monoclinic Ca₂FeNbO₆ in P2₁/c, monoclinic; r2SCAN+U; rms vibrational amplitude of calcium along a single axis at T = 0 K 0.049 Å; rms vibrational amplitude of iron along a single axis at T = 0 K 0.039 Å; rms vibrational amplitude of niobium along a single axis at T = 0 K 0.031 Å; rms vibrational amplitude of oxygen along a single axis at T = 0 K 0.057 Å
tetragonal Cs₂PdH₄ in P4₂/mnm, tetragonal; r2SCAN+rVV10; rms vibrational amplitude of cesium along a single axis at T = 0 K 0.053 Å; rms vibrational amplitude of palladium along a single axis at T = 0 K 0.050 Å; rms vibrational amplitude of hydrogen along a single axis at T = 0 K 0.155 Å
hexagonal CaGa₂P₂ in P6₃/mmc, hexagonal; r2SCAN; rms vibrational amplitude of calcium along a single axis at T = 0 K 0.051 Å; rms vibrational amplitude of gallium along a single axis at T = 0 K 0.043 Å; rms vibrational amplitude of phosphorus along a single axis at T = 0 K 0.049 Å
tetragonal HoPO₄ in I4₁/amd, tetragonal; r2SCAN; rms vibrational amplitude of holmium along a single axis at T = 0 K 0.029 Å; rms vibrational amplitude of phosphorus along a single axis at T = 0 K 0.037 Å; rms vibrational amplitude of oxygen along a single axis at T = 0 K 0.055 Å
trigonal ordered Sc₄.₅Al₁.₅N in P3̄m1, trigonal; r2SCAN; rms vibrational amplitude of scandium along a single axis at T = 0 K 0.046 Å; rms vibrational amplitude of aluminum along a single axis at T = 0 K 0.054 Å; rms vibrational amplitude of nitrogen along a single axis at T = 0 K 0.054 Å
orthorhombic ZnBe₂S₃ in Fdd2, orthorhombic; r2SCAN; rms vibrational amplitude of zinc along a single axis at T = 0 K 0.045 Å; rms vibrational amplitude of beryllium along a single axis at T = 0 K 0.067 Å; rms vibrational amplitude of sulfur along a single axis at T = 0 K 0.047 Å
cubic La₆Sb₄O₁₂Se₃ in Fd3̄m, cubic; r2SCAN; rms vibrational amplitude of lanthanum along a single axis at T = 0 K 0.034 Å; rms vibrational amplitude of antimony along a single axis at T = 0 K 0.035 Å; rms vibrational amplitude of oxygen along a single axis at T = 0 K 0.057 Å; rms vibrational amplitude of selenium along a single axis at T = 0 K 0.058 Å
Y6MnSn2S14 in P3; r2SCAN; rms vibrational amplitude of yttrium along a single axis at T = 0 K 0.043 Å; rms vibrational amplitude of manganese along a single axis at T = 0 K 0.050 Å; rms vibrational amplitude of tin along a single axis at T = 0 K 0.038 Å; rms vibrational amplitude of sulfur along a single axis at T = 0 K 0.052 Å
orthorhombic BaSrZnS₃ in Pnma, orthorhombic; r2SCAN+rVV10; rms vibrational amplitude of barium along a single axis at T = 0 K 0.039 Å; rms vibrational amplitude of strontium along a single axis at T = 0 K 0.043 Å; rms vibrational amplitude of zinc along a single axis at T = 0 K 0.046 Å; rms vibrational amplitude of sulfur along a single axis at T = 0 K 0.053 Å
LaSbO4 in P21/c; r2SCAN; rms vibrational amplitude of lanthanum along a single axis at T = 0 K 0.035 Å; rms vibrational amplitude of antimony along a single axis at T = 0 K 0.031 Å; rms vibrational amplitude of oxygen along a single axis at T = 0 K 0.058 Å
trigonal Li₂ZrN₂ in P3̄m1, trigonal; r2SCAN; rms vibrational amplitude of lithium along a single axis at T = 0 K 0.076 Å; rms vibrational amplitude of zirconium along a single axis at T = 0 K 0.034 Å; rms vibrational amplitude of nitrogen along a single axis at T = 0 K 0.052 Å
tetragonal SrHBr in P4/nmm, tetragonal; r2SCAN; rms vibrational amplitude of strontium along a single axis at T = 0 K 0.045 Å; rms vibrational amplitude of hydrogen along a single axis at T = 0 K 0.143 Å; rms vibrational amplitude of bromine along a single axis at T = 0 K 0.049 Å
Ca3MgSe4 in P4/mmm; r2SCAN+rVV10; rms vibrational amplitude of calcium along a single axis at T = 0 K 0.051 Å; rms vibrational amplitude of magnesium along a single axis at T = 0 K 0.077 Å; rms vibrational amplitude of selenium along a single axis at T = 0 K 0.044 Å
cubic Ti₈ON₇ in Fm3̄m, cubic; r2SCAN; rms vibrational amplitude of titanium along a single axis at T = 0 K 0.038 Å; rms vibrational amplitude of oxygen along a single axis at T = 0 K 0.053 Å; rms vibrational amplitude of nitrogen along a single axis at T = 0 K 0.049 Å
Nd(OH)2Cl in P21/m; r2SCAN; rms vibrational amplitude of neodymium along a single axis at T = 0 K 0.034 Å; rms vibrational amplitude of oxygen along a single axis at T = 0 K 0.060 Å; rms vibrational amplitude of hydrogen along a single axis at T = 0 K 0.144 Å; rms vibrational amplitude of chlorine along a single axis at T = 0 K 0.058 Å
CdGeO3 ilmenite in R-3; r2SCAN; rms vibrational amplitude of cadmium along a single axis at T = 0 K 0.037 Å; rms vibrational amplitude of germanium along a single axis at T = 0 K 0.034 Å; rms vibrational amplitude of oxygen along a single axis at T = 0 K 0.053 Å
tetragonal YPt₂B₂C in I4/mmm, tetragonal; r2SCAN; rms vibrational amplitude of yttrium along a single axis at T = 0 K 0.041 Å; rms vibrational amplitude of platinum along a single axis at T = 0 K 0.030 Å; rms vibrational amplitude of boron along a single axis at T = 0 K 0.062 Å; rms vibrational amplitude of carbon along a single axis at T = 0 K 0.060 Å
monoclinic CuBSeS in Cc, monoclinic; r2SCAN; rms vibrational amplitude of copper along a single axis at T = 0 K 0.048 Å; rms vibrational amplitude of boron along a single axis at T = 0 K 0.058 Å; rms vibrational amplitude of selenium along a single axis at T = 0 K 0.037 Å; rms vibrational amplitude of sulfur along a single axis at T = 0 K 0.045 Å
cubic Mg₄P₆ON₁₂ in I4̄3m, cubic; r2SCAN; rms vibrational amplitude of magnesium along a single axis at T = 0 K 0.051 Å; rms vibrational amplitude of phosphorus along a single axis at T = 0 K 0.037 Å; rms vibrational amplitude of oxygen along a single axis at T = 0 K 0.055 Å; rms vibrational amplitude of nitrogen along a single axis at T = 0 K 0.050 Å
monoclinic Sr₆CoRu₂O₁₂ in C2/m, monoclinic; r2SCAN+U; rms vibrational amplitude of strontium along a single axis at T = 0 K 0.040 Å; rms vibrational amplitude of cobalt along a single axis at T = 0 K 0.038 Å; rms vibrational amplitude of ruthenium along a single axis at T = 0 K 0.030 Å; rms vibrational amplitude of oxygen along a single axis at T = 0 K 0.061 Å
tetragonal AlN in P4₂/mnm, tetragonal; r2SCAN; rms vibrational amplitude of aluminum along a single axis at T = 0 K 0.042 Å; rms vibrational amplitude of nitrogen along a single axis at T = 0 K 0.048 Å
rhombohedral NH₄Be₂(BO₃)F₂ in R3, rhombohedral; r2SCAN+rVV10; rms vibrational amplitude of nitrogen along a single axis at T = 0 K 0.074 Å; rms vibrational amplitude of hydrogen along a single axis at T = 0 K 0.158 Å; rms vibrational amplitude of beryllium along a single axis at T = 0 K 0.060 Å; rms vibrational amplitude of boron along a single axis at T = 0 K 0.053 Å; rms vibrational amplitude of oxygen along a single axis at T = 0 K 0.057 Å; rms vibrational amplitude of fluorine along a single axis at T = 0 K 0.069 Å
tetragonal Ca₂CuO₂Br₂ in I4/mmm, tetragonal; r2SCAN+rVV10; rms vibrational amplitude of calcium along a single axis at T = 0 K 0.051 Å; rms vibrational amplitude of copper along a single axis at T = 0 K 0.039 Å; rms vibrational amplitude of oxygen along a single axis at T = 0 K 0.060 Å; rms vibrational amplitude of bromine along a single axis at T = 0 K 0.048 Å
monoclinic Ag₃GeSe₂S₂ in C2, monoclinic; r2SCAN; rms vibrational amplitude of silver along a single axis at T = 0 K 0.055 Å; rms vibrational amplitude of germanium along a single axis at T = 0 K 0.045 Å; rms vibrational amplitude of selenium along a single axis at T = 0 K 0.048 Å; rms vibrational amplitude of sulfur along a single axis at T = 0 K 0.057 Å
trigonal Ca(SCN)₂·4H₂O in P3₂21, trigonal; r2SCAN+rVV10; rms vibrational amplitude of calcium along a single axis at T = 0 K 0.056 Å; rms vibrational amplitude of carbon along a single axis at T = 0 K 0.071 Å; rms vibrational amplitude of oxygen along a single axis at T = 0 K 0.079 Å; rms vibrational amplitude of nitrogen along a single axis at T = 0 K 0.084 Å; rms vibrational amplitude of hydrogen along a single axis at T = 0 K 0.156 Å; rms vibrational amplitude of sulfur along a single axis at T = 0 K 0.067 Å
NaErCl4 in P2/c; r2SCAN+rVV10; rms vibrational amplitude of sodium along a single axis at T = 0 K 0.075 Å; rms vibrational amplitude of erbium along a single axis at T = 0 K 0.040 Å; rms vibrational amplitude of chlorine along a single axis at T = 0 K 0.066 Å
tetragonal ZrSnO₄ in I4̄m2, tetragonal; r2SCAN; rms vibrational amplitude of zirconium along a single axis at T = 0 K 0.032 Å; rms vibrational amplitude of tin along a single axis at T = 0 K 0.030 Å; rms vibrational amplitude of oxygen along a single axis at T = 0 K 0.057 Å
tetragonal AgGaGeSe₄ in I4̄, tetragonal; r2SCAN+rVV10; rms vibrational amplitude of silver along a single axis at T = 0 K 0.052 Å; rms vibrational amplitude of gallium along a single axis at T = 0 K 0.045 Å; rms vibrational amplitude of germanium along a single axis at T = 0 K 0.043 Å; rms vibrational amplitude of selenium along a single axis at T = 0 K 0.046 Å
hexagonal Zr₅GaSn₃ in P6₃/mcm, hexagonal; r2SCAN; rms vibrational amplitude of zirconium along a single axis at T = 0 K 0.037 Å; rms vibrational amplitude of gallium along a single axis at T = 0 K 0.040 Å; rms vibrational amplitude of tin along a single axis at T = 0 K 0.035 Å
triclinic Sc₂Te₅O₁₃ in P1̄, triclinic; r2SCAN+rVV10; rms vibrational amplitude of scandium along a single axis at T = 0 K 0.043 Å; rms vibrational amplitude of tellurium along a single axis at T = 0 K 0.034 Å; rms vibrational amplitude of oxygen along a single axis at T = 0 K 0.060 Å
orthorhombic LaZnInS₃ in Pnma, orthorhombic; r2SCAN; rms vibrational amplitude of lanthanum along a single axis at T = 0 K 0.038 Å; rms vibrational amplitude of zinc along a single axis at T = 0 K 0.050 Å; rms vibrational amplitude of indium along a single axis at T = 0 K 0.056 Å; rms vibrational amplitude of sulfur along a single axis at T = 0 K 0.055 Å
monoclinic Na₂Cu(NO₃)₄ in P2₁/c, monoclinic; r2SCAN; rms vibrational amplitude of sodium along a single axis at T = 0 K 0.075 Å; rms vibrational amplitude of copper along a single axis at T = 0 K 0.049 Å; rms vibrational amplitude of nitrogen along a single axis at T = 0 K 0.061 Å; rms vibrational amplitude of oxygen along a single axis at T = 0 K 0.077 Å